{"formula": "magnesium chromium manganese boride MgCrMn2B4", "sg": "Pmmm", "xc": "SevenNet-0 (machine-learned potential)", "remark": "without LO-TO splitting", "highest Γ-point phonon frequency [cm^-1]": 924}